We ran DFT-r2SCAN on orthorhombic AlZrY₂ [Imm2, orthorhombic] and found that its avg. Im ε_inter for λ from 800 to 2500 nm is 34. We ran DFT-HSE06 on the (100) surface of monoclinic TiLaF₇ [P2₁/c, monoclinic] (outermost layer F, subsurface TiF₄, from the bulk band edges) and found that its surface electron affinity χ is 4.61 eV. We ran DFT-r2SCAN on Ag substituting for Ru in RuZnSn4 [I4/mcm] (1 in 4) and found that its energy of substitution is 2.45 eV. We ran vdW-DF3-opt2 on orthorhombic Ti₂WHfSi₄ [Pmm2, orthorhombic] (pressure: 3 GPa) and found that its volume per atom is 15.2 Å3/atom. When Oᵢ in monoclinic Zr₃Sr₂O₈ [C2/m, monoclinic] (in the growth regime where the defect forms most readily) is calculated with r²SCAN with HSE06 band edges (remark: further charges may be stable), the defect formation energy at the valence band maximum (q = 0) is 1.79 eV and the defect formation energy at the valence band maximum (q = -2) is 6.89 eV. When cubic Cd₄Rb₃F₁₂ [Im-3m, cubic] is calculated with DFT-r2SCAN, the theoretical band gap Eg is 0.00 eV. When O_{N} in tetragonal BeCN₂ [I-42d, tetragonal] (Δμ from equilibrium with the host's decomposition products) is calculated with r²SCAN with HSE06 band edges (remark: further charges may be stable), the formation energy with the Fermi level at midgap is 3.15 eV. We ran r²SCAN+U on KCeMnWO6 [R3m] and found that its theoretical direct band gap is 1.86 eV and its theoretical fundamental gap including spin–orbit effects is 1.83 eV.